Simulation summary

compound	space group	case	method	remark	result
magnesium mercury selenide Mg₂HgSe₃	Cc, No. 9	Hg_Mg, site 4a at 0 0.08 0	DFT-HSE06	-	transition level (2+/0) above Ev 0.26 eV; transition level (2+/0) below Ec 1.94 eV
Ge2S3	Pnma	P on S's site, site 4c at 0.03 0.25 0.4	DD-RSH-CAM	-	transition level (+/-) above Ev 0.31 eV; transition level (+/-) below Ec 0.79 eV
strontium arsenide SrAs	P6̄2m, No. 189	O_As, site 4h at 1/3 2/3 0.21	r²SCAN+rVV10 with HSE06 band edges	further charges may be stable	acceptor level (0/-) above Ev 0.14 eV; acceptor level (0/-) below Ec 0.51 eV
BaCuScTe2Se	Cmcm	K on Ba's site	r²SCAN+rVV10 with HSE06 band edges	-	acceptor level (0/-) above Ev 0.01 eV; acceptor level (0/-) below Ec 1.00 eV